Simulation summary

- Pb3BiV3O12 in #9: PBE+U cell volume (Z = 4) 1326 Å³, volume per atom 17.45 Å³
- Ba16Ag15Sb15NH in #38: HSEsol unit-cell volume 2906 Å³, number of formula units Z 2
- Li26AgBi9 in P-62m: r2SCAN+rVV10 unit cell volume 1495 Å³, number of formula units Z 2, volume per atom 20.77 Å³
- SrCaTe6 in #81: DFT-PBEsol unit cell volume (8 atoms) 243.1 Å³
- Ca2ZrPbO6 in P4/mmm: SevenNet-l3i5 (machine-learned potential) unit cell volume 148.3 Å³, number of formula units Z 1
- Al4Te4BrClI2 in #1: MACE-MPA-0+D3(BJ) (machine-learned potential) cell volume V 406.9 Å³, number of formula units Z 1, volume per atom 33.91 Å³
- LuGeSe3 in R-3: HSE06+D3 conventional cell volume (hexagonal axes) 752.1 Å³, number of atoms in the cell 30
- Ag8Hf4(AsO4)(PO4)7 in #1: r2SCANh unit-cell volume 738.4 Å³, number of formula units Z 1
- Ti4RuNiAl6 in #44: hybrid DFT (HSE06) volume of the unit cell 356.6 Å³, number of atoms in the cell 24
- C3Te8 in #2: r2SCAN+D3(BJ) unit cell volume 648.7 Å³, number of atoms in the cell 22
- NbW2C2 in #166: DFT (r2SCAN) conventional cell volume (hexagonal axes, Z = 3) 179.5 Å³, volume per atom 11.97 Å³
- wurtzite ZnTe in P63mc: hybrid DFT (HSE06) cell volume V 116.0 Å³, number of formula units Z 2
- Nb2TcOs in #225: revTPSS conventional cell volume (Z = 4) 252.2 Å³, volume per atom 15.76 Å³
- lanthanum niobate in #125: SevenNet-0 (machine-learned potential) conventional cell volume (12 atoms) 171.2 Å³, volume per atom 14.27 Å³
- CoGaB in #65: DFT (r2SCAN) unit-cell volume 128.8 Å³, number of atoms in the cell 12
- LaCuSe2 in P21/c: DFT-PBE unit-cell volume (Z = 4) 377.3 Å³
- copper: DFT-PBE unit cell volume (4 atoms) 48.11 Å³
- HfTiGe2Si2 in C2: DFT-PBE volume of the unit cell 194.9 Å³, number of atoms in the cell 12, volume per atom 16.25 Å³
- RhSiTe in #61: DFT (r2SCAN) cell volume V 457.2 Å³, number of atoms in the cell 24, volume per atom 19.05 Å³
- NbGa3 in I4/mmm: DFT (r2SCAN) unit-cell volume 125.4 Å³, number of atoms in the cell 8
- YSc2GaN4 in P4/mmm: MACE-MPA-0 (machine-learned potential) conventional cell volume 97.37 Å³, number of formula units Z 1, volume per atom 12.17 Å³
- Rb2ClF in #123: PBE+D3 unit cell volume (4 atoms) 124.7 Å³
- ferroelectric LiTaO3 in R3c: DFT (r2SCAN) cell volume (hexagonal axes) 315.3 Å³, number of formula units Z 6
- NaHg2GaS4 in #121: PET-OMat-S (machine-learned potential) unit cell volume (Z = 2) 406.3 Å³, volume per atom 25.39 Å³